Simulation summary

cubic aluminium arsenide by GFN1-xTB (tight binding) → cell volume 173.6 Å³, number of atoms in the cell 8
Sn2Cr3Se8 (tin chromium selenide) [C2/m, no. 12] by PBEsol → unit cell volume 593.0 Å³, number of atoms in the cell 26
intermetallic W2Mo5 [I4/mmm, no. 139] by EAM (force field) → conventional cell volume 220.9 Å³, number of atoms in the cell 14
ordered VNi2Al1.5Ga1.5 [I4/mmm, no. 139] by HSE06 → unit cell volume 300.1 Å³, number of atoms in the cell 24, volume per atom 12.50 Å³